{"formula": "Ir2InB2", "sg": "Fddd", "xc": "r2SCAN", "energy above hull [meV/atom]": 27, "cohesive energy [eV/atom]": 6.03, "states at Fermi level [per eV per atom]": 0.18, "unenhanced Sommerfeld coefficient [mJ/(mol K²)]": 2.10, "density [g/cm³]": 12.49, "formation energy with spin-orbit coupling [eV/atom]": -0.207}
{"formula": "monoclinic K₂U₂NpS₆", "sg": "C2/m", "xc": "r2SCAN+rVV10", "energy above hull [meV/atom]": 25, "cohesive energy [eV/atom]": 5.23, "states at Fermi level [per eV per atom]": 0.15, "unenhanced Sommerfeld coefficient [mJ/(mol K²)]": 3.8, "density [g/cm³]": 5.12, "formation energy with spin-orbit coupling [eV/atom]": -1.812}
{"formula": "monoclinic BiInS₃", "sg": "P2₁/m", "xc": "r2SCAN+rVV10", "isochoric heat capacity (50 K) [J/(mol K)]": 40.5, "isochoric heat capacity (100 K) [J/(mol K)]": 78.0, "isochoric heat capacity (200 K) [J/(mol K)]": 108.0, "isochoric heat capacity (298 K) [J/(mol K)]": 116.5, "isochoric heat capacity (600 K) [J/(mol K)]": 122.5, "isochoric heat capacity (1000 K) [J/(mol K)]": 124.0}
{"formula": "Ba6SrCa2", "sg": "Fmmm", "xc": "r2SCAN", "energy above hull [meV/atom]": 23, "cohesive energy [eV/atom]": 2.01, "states at Fermi level [per eV per atom]": 0.79, "unenhanced Sommerfeld coefficient [mJ/(mol K²)]": 16.74, "density [g/cm³]": 3.01}